We ran DFT-PBEsol on the Ti-Ru-Rh-Al compound Ti2Ru4RhAl3 (P4mm) and found that its unit cell volume is 135.8 Å³ and its number of atoms in the cell is 10.
When the lanthanum copper bromide La7CuBr12 (R-3) is calculated with r2SCAN+rVV10, the unit cell volume (hexagonal axes) is 2055 Å³ and the number of formula units Z is 3.
We ran r2SCAN+D4 on GeI2La2 (R-3m) and found that its unit cell volume (hexagonal axes) is 572.1 Å³ and its number of atoms in the cell is 15.
When the Cr-Co compound Cr8Co (I4/mmm) is calculated with MEAM (force field), the unit cell volume (18 atoms) is 211.4 Å³.
When BrClIn2O2 (Pmm2) is calculated with r2SCAN+D3(BJ), the unit cell volume is 122.5 Å³, the number of formula units Z is 1 and the volume per atom is 20.42 Å³.
When the Hf-Sc-Ag compound HfScAg8 (P4/m) is calculated with OFR2, the unit cell volume is 172.1 Å³ and the number of atoms in the cell is 10.
We ran vdW-DF3-opt2 on the copper yttrium chloride CuYCl4 (I-4) and found that its unit cell volume (12 atoms) is 312.9 Å³.
We ran DFT-PBE on GeSi (Cm) and found that its unit cell volume (16 atoms) is 353.9 Å³.
When Ba3Ca2Mo2O12Sr (P-4m2) is calculated with DFT (r2SCAN), the unit cell volume is 291.6 Å³ and the number of formula units Z is 1.
We ran DFT (r2SCAN) on CoGa2HfIr2Ti2 (P-4m2) and found that its unit cell volume (Z = 1) is 118.9 Å³.
When MgCdSSe (P3m1) is calculated with SevenNet-l3i5 (machine-learned potential), the unit cell volume (4 atoms) is 105.9 Å³.
When AuIrTe4 (P2/m) is calculated with r2SCAN+rVV10, the unit cell volume is 159.5 Å³ and the number of atoms in the cell is 6.
We ran PET-OMAD-S (machine-learned potential) on GaAl3N4 (Pm) and found that its unit cell volume is 171.2 Å³ and its number of formula units Z is 2.
When the Fe-Pd compound Fe2Pd7 (Fmmm) is calculated with DFT (r2SCAN), the unit cell volume is 521.6 Å³, the number of formula units Z is 4 and the volume per atom is 14.49 Å³.
We ran DFT (r2SCAN) on Al2CdSeTe3 (P1) and found that its unit cell volume (Z = 1) is 219.3 Å³.
When the hafnium zirconium carbide Hf5ZrC2 (C2) is calculated with DFT-PBEsol, the unit cell volume is 283.2 Å³ and the number of atoms in the cell is 16.